First-principles data

Compound  Space group  System  observed  Functional  Remark  Result
bulk 2H-moly disulfide  -  Ru hopping between interstitial positions, charge state 0  -  DFT (r2SCAN)  At the highest saddle the closed shell isn't the lowest electronic state; If the spin changes on the way, to 2 unpaired electrons, the barrier in r2SCAN could be as low as 0.87 eV; If the spin changes on the way, to 2 unpaired electrons, the barrier in HSE06 could be as low as 0.78 eV; this method missed its lab check  Em in the (0 0 1) plane 1.23 eV
C  -  N migration by the interstitial mechanism, diamond-cubic, charge 0, unpaired electrons: 1  -  RPA+ on HSE06's orbitals  The program warned of lost_moment  three-dimensional diffusion barrier 1.83 eV
β-gallium sesquioxide  -  Ca hopping between interstitial positions, charge state +2  -  DFT (r2SCAN)  -  migration barrier along [0 1 0] 0.65 eV; upper-bound migration barrier for 2D percolation within the (2 0 -1) plane 1.57 eV; upper limit on E_mig for 3D diffusion 1.87 eV
Y2O3  Ia-3  P migration by the interstitial mechanism, bixbyite, charge -1  -  hybrid DFT (HSE06)  -  three-dimensional migration energy 1.14 eV
Mg₃Al₂  P4₁32  vacancy-mediated Mg self-diffusion, path: the easiest  -  r²SCAN on a learned potential's paths  -  migration energy barrier 0.42 eV
monoclinic zirconium(IV) oxide  -  B hopping between interstitial positions, charge state +3  -  DFT (r2SCAN)  this method missed its lab check  migration barrier along [0 0 1] 0.60 eV
Ba₂V₃O₉  P2₁  vacancy-mediated Ba self-diffusion, ion charge: 2, path: the easiest  -  r²SCAN+U on a learned potential's paths  -  migration energy barrier 1.28 eV
Sc2O3  -  H migration by the interstitial mechanism, bixbyite, charge -1  -  hybrid DFT (HSE06)  this method missed its lab check  three-dimensional diffusion barrier 1.56 eV
wurtzite aluminium nitride  -  diffusion of the Y_Al-V_Al complex, charge state -3  -  hybrid DFT (HSE06)  -  Em in the (0 0 1) plane 2.88 eV; highest solute-jump saddle-point energy Esp 0.66 eV
wurtzite zinc monoxide  -  diffusion of the Si_Zn-V_Zn complex, charge state 0  -  DFT (r2SCAN)  this method missed its lab check  Em in the (0 0 1) plane 2.50 eV
ordered zincblende InGaAs₂  -  Ru hopping between interstitial positions, charge state +2  -  RPA+ on r²SCAN's orbitals  At the highest saddle the closed shell isn't the lowest electronic state; If the spin changes on the way, to 2 unpaired electrons, the barrier in r2SCAN could be as low as 0.74 eV; If the spin changes on the way, to 2 unpaired electrons, the barrier in HSE06 could be as low as 0.81 eV; r2SCAN's gap at that k-point is only 0.41 eV in one structure, and the RPA is unsure at small gaps  Em in the (0 0 1) plane 0.96 eV
rhombohedral yttrium oxide fluoride  -  Br hopping between interstitial positions, charge state +1  -  DFT (r2SCAN)  -  three-dimensional migration energy 1.84 eV
copper silver sulfide (AgCuS)  Pnma  Ag hopping between interstitial positions, ion charge: 1, path: the easiest  -  r²SCAN on a learned potential's paths  -  migration energy barrier 0.05 eV
C14H14AgN5O3  P2/c  Ag migration by the vacancy mechanism, charge: 1, path: the easiest  -  r²SCAN+rVV10 on a learned potential's paths  -  migration energy barrier 1.65 eV
zincblende gallium monophosphide  -  O hopping between interstitial positions, charge state 0  -  DFT (r2SCAN)  -  three-dimensional migration energy 2.33 eV
zincblende zinc monosulfide  -  Ru hopping between interstitial positions, charge state +2  -  DFT (r2SCAN)  If the spin changes on the way, to 2 unpaired electrons, the barrier in r2SCAN in the smaller cell could be as low as 1.80 eV; If the spin changes on the way, to 4 unpaired electrons, the barrier in r2SCAN could be as low as 1.71 eV; If the spin changes on the way, to 4 unpaired electrons, the barrier in HSE06 could be as low as 1.87 eV; this method missed its lab check  three-dimensional diffusion barrier 2.13 eV
β-trisilicon tetranitride  -  Fe hopping between interstitial positions, charge state 0, unpaired electrons: 2  -  RPA+ on HSE06's orbitals  this method missed its lab check  migration barrier along [0 0 1] 0.47 eV
GaAs  -  Pd migration by the interstitial mechanism, zinc-blende, charge 0  -  RPA+ on r²SCAN's orbitals  -  three-dimensional diffusion barrier 0.08 eV
orthorhombic disilicon dinitride oxide  -  Mn hopping between interstitial positions, charge state +2, unpaired electrons: 5  -  DFT (r2SCAN)  -  migration barrier along [0 0 1] 0.70 eV
bcc columbium  -  diffusion of the Sn_Nb-V_Nb complex  Nb (phase not stated): activation energy of diffusion = 78.9 kcal/mol, or 3.42 eV (polycrystal, for Sn, 2123 to 2663 K, tracer)  DFT (r2SCAN)  -  three-dimensional migration energy 0.71 eV; highest solute-jump saddle-point energy Esp 0.67 eV; activation energy of the diffusion coefficient 3.12 eV; vacancy formation energy E_f 2.82 eV; binding energy between a solute atom and a vacancy (positive if favourable) 0.42 eV
hexagonal perovskite Ba₅Ta₄O₁₅  -  vacancy-mediated Ba self-diffusion, ion charge: 2, path: the easiest  -  r²SCAN on a learned potential's paths  -  migration energy barrier 1.44 eV
polar orthorhombic hafnium(IV) oxide  -  Co hopping between interstitial positions, charge state 0, unpaired electrons: 1  -  hybrid DFT (HSE06)  -  migration barrier along [0 0 1] 1.60 eV
rocksalt magnesium monoxide  -  diffusion of the Cl_O-V_O complex, charge state +1  -  RPA+ on HSE06's orbitals  At the highest saddle the closed shell isn't the lowest electronic state; this method missed its lab check  three-dimensional diffusion barrier 4.88 eV
zincblende zinc telluride  -  N hopping between interstitial positions, charge state 0, unpaired electrons: 1  -  RPA+ on HSE06's orbitals  The search reached its limit of time before it had tried every likely hop, so a lower path is likelier than usual; this method missed its lab check  three-dimensional diffusion barrier 0.82 eV
Si  -  Pd migration by the interstitial mechanism, diamond-cubic, charge 0  -  hybrid DFT (HSE06)  -  three-dimensional diffusion barrier 0.15 eV